Calculated properties

According to PET-OMAD-S (machine-learned potential), trigonal strontium magnesium hydride (Sr2MgH6) in P-3m1, #164 has a unit-cell volume (9 atoms) of 104.7 Å³ and a volume per atom of 11.64 Å³.

At the r2SCAN level, B1 cadmium(II) telluride shows a cell volume V (Z = 4) of 225.7 Å³.

At the r2SCAN+rVV10 level, monoclinic cesium cadmium iodide (CsCd2I5) in P21/m, #11 shows a volume of the unit cell of 688.2 Å³ and a number of formula units Z of 2.

According to PET-OMAD-S+D3(BJ) (machine-learned potential), InBNP in P3m1 has a unit-cell volume (Z = 1) of 59.10 Å³.

At the SevenNet-l3i5 (machine-learned potential) level, hexagonal trisodium antimonide shows a unit-cell volume (8 atoms) of 239.3 Å³ and a volume per atom of 29.91 Å³.

According to PET-OMat-S (machine-learned potential), trigonal Ga2NP in P-3m1, #164 has a unit cell volume of 54.29 Å³ and a number of atoms in the cell of 4.

According to mBEEF, trigonal lithium strontium copper fluoride (LiSrCuF6) in P312, #149 has a unit cell volume of 119.5 Å³ and a number of formula units Z of 1.

At the LDA level, tetragonal RbK2TeH in P4/mmm, #123 shows a unit cell volume of 144.2 Å³ and a number of formula units Z of 1.

According to r2SCAN, tetragonal scandium tin selenide (Sc5SnSe4) in I4/m, #87 has a unit-cell volume of 430.6 Å³, a number of formula units Z of 2 and a volume per atom of 21.53 Å³.

According to PBEsol, Zn2Hg3Se2Te3 in Cm has a conventional cell volume (20 atoms) of 584.8 Å³ and a volume per atom of 29.24 Å³.

At the PBEsol level, monoclinic La2YIn3SeS5 in Cm, #8 shows a unit cell volume of 647.4 Å³ and a number of atoms in the cell of 24.

At the AM05 level, tetragonal barium silver indium silicide (Ba2Ag4InSi3) in P-4m2, #115 shows a volume of the conventional unit cell of 224.3 Å³, a number of atoms in the cell of 10 and a volume per atom of 22.43 Å³.